MgAlIn2 [I-4m2, #119], (001) biaxial strain, ε = -3% by MACE-MPA-0 (machine-learned potential) -> lowest Γ-point phonon frequency excluding acoustic modes (imaginary reported as negative) 70.28 cm⁻¹
Mg2ZnP2 [P3m1], electrons by HSE06 + SOC -> (PF/τ)_max (300 K) 16 ×10¹⁰ W/(m K² s), (PF/τ)_max (600 K) 50 ×10¹⁰ W/(m K² s), (PF/τ)_max (900 K) 91 ×10¹⁰ W/(m K² s)